DFT results

Sn2PbTe3 (Cmc2_1, #36), temperature: 300 by r2SCAN+rVV10 -> largest principal value of the r2SCAN BTE lattice thermal conductivity tensor at 300 K 0.99 W/(m K), isotropic average of the lattice thermal conductivity tensor at 300 K without isotopic disorder (phonon Boltzmann equation, r2SCAN meta-GGA) 0.80 W/(m K), fractional four-phonon contribution to the inverse lifetime of heat-carrying phonons at 300 K from Boltzmann transport theory at the r2SCAN level 14.9 %, phonon MFP at 50% of cumulative κL at 300 K from the Boltzmann transport equation with r2SCAN 10.4 nm, a-axis lattice thermal conductivity at 300 K (r2SCAN, phonon BTE) 0.99 W/(m K), r2SCAN lattice thermal conductivity κL in the b direction at 300 K from the phonon Boltzmann equation 0.50 W/(m K)
AuSbTe (C2/c, #15), temperature: 300 by r2SCAN+rVV10 -> largest principal value of the r2SCAN BTE lattice thermal conductivity tensor at 300 K 3.28 W/(m K), isotropic average of the lattice thermal conductivity tensor at 300 K without isotopic disorder (phonon Boltzmann equation, r2SCAN meta-GGA) 2.33 W/(m K), fractional four-phonon contribution to the inverse lifetime of heat-carrying phonons at 300 K from Boltzmann transport theory at the r2SCAN level 12.5 %, phonon MFP at 50% of cumulative κL at 300 K from the Boltzmann transport equation with r2SCAN 37.1 nm, a-axis lattice thermal conductivity at 300 K (r2SCAN, phonon BTE) 2.64 W/(m K), r2SCAN lattice thermal conductivity κL in the b direction at 300 K from the phonon Boltzmann equation 1.25 W/(m K)